Simulation summary

| compound | space group | theory | remark | result |
|---|---|---|---|---|
| tetragonal BaLa2S4 | I-42d | r2SCAN+rVV10 | - | bulk modulus 66 GPa |
| Ti3AlN(110) (Pm-3m) on a VFeSb(110) (F-43m) substrate | - | r2SCAN+rVV10 | this method failed a lab check: work of separation | work of separation 4.12 J/m² |
| Ca3Pt3Cu | Cmcm | r²SCAN | - | states at Fermi level with spin-orbit coupling 0.40 per eV per atom; cohesive energy with spin-orbit coupling 4.47 eV/atom |
| tetragonal ordered Hf0.25Zr0.75Zn | P4/mmm | r²SCAN | - | interband ε2 (3 eV) 15; interband ε2 (5 eV) 6.4 |